rev-vdW-DF2 gives NiPO₃ (C2/m) a unit cell volume (Z = 4) of 213.3 Å³.
PET-OMat-S (machine-learned potential) gives Zr3N4 (Fd-3m) a conventional cell volume (Z = 8) of 768.7 Å³.
r2SCAN predicts that Sr₂HgP₂ (I4/mmm) has a volume of the unit cell of 312.0 Å³ and a number of formula units Z of 2.
vdW-DF2 predicts that LiYF₄ (lithium yttrium fluoride) (I4₁/a) has a unit cell volume (Z = 4) of 302.2 Å³ and a volume per atom of 12.59 Å³.
PBEsol predicts that Pb₄CdS₂Se₃ (R3m) has a unit-cell volume (hexagonal axes) of 779.7 Å³, a number of atoms in the cell of 30 and a volume per atom of 25.99 Å³.
PBEsol predicts that Na3H(OH)2 (Imm2) has a unit-cell volume of 177.4 Å³, a number of formula units Z of 2 and a volume per atom of 11.09 Å³.
PW91 predicts that Na₂F (P3̄m1) has a cell volume V (Z = 1) of 60.38 Å³.
r2SCAN gives MgScPdNi (F-43m) a unit cell volume of 253.7 Å³ and a number of formula units Z of 4.